Compound & Space group & Theory & Result \\
\hline
K$_{2}$O$_{6}$PoZr & Fm-3m & DFT-HSE06 & unit cell volume (Z = 4) 553.3 Å³ \\
Mn$_{2}$Pt$_{3}$Sn$_{3}$Ti & Imm2 & r2SCAN+rVV10 & volume of the conventional unit cell 354.2 Å³; number of atoms in the cell 18 \\
YIr2P & I41/amd & DFT-r2SCAN & unit cell volume (Z = 8) 552.0 Å³ \\
NbO$_{10}$P$_{3}$ & P2$_{1}$ & DFT-r2SCAN & conventional cell volume (Z = 2) 390.9 Å³ \\
Cs$_{3}$S$_{2}$Se$_{2}$Ta & Fmm2 & DFT-r2SCAN & unit cell volume 1265 Å³; number of formula units Z 4; volume per atom 39.52 Å³ \\
B$_{6}$Eu$_{3}$Rh$_{8}$ & Fmmm & DFT-r2SCAN & cell volume V 932.3 Å³; number of atoms in the cell 68 \\
Ga$_{2}$In$_{4}$P$_{5}$Sb & C2 & DFT-PBEsol & unit cell volume 1193 Å³; number of formula units Z 4 \\
PtS$_{6}$SnV & Cm & rev-vdW-DF2 & conventional cell volume 359.5 Å³; number of atoms in the cell 18 \\
LiO$_{2}$Tl & I-42d & DFT-r2SCAN & unit cell volume 219.5 Å³; number of formula units Z 4 \\
NiPdSi$_{2}$ & Pmm2 & DFT-PBEsol & volume of the conventional unit cell (Z = 1) 50.70 Å³ \\
antifluorite diberyllium boride & - & DFT-HSE06 & volume of the conventional unit cell (12 atoms) 94.80 Å³ \\
CdSnSr & P-62m & DFT-r2SCAN & volume of the unit cell 263.0 Å³; number of atoms in the cell 9; volume per atom 29.22 Å³ \\